Computed values

formula, symmetry, theory, average Bader volume of N [Å3], average Bader volume of H [Å3], average Bader volume of Ti [Å3], average Bader volume of F [Å3]
(NH4)2TiF5, Pnma, r2SCAN+U+rVV10, 14.3, 2.4, 8.1, 15.0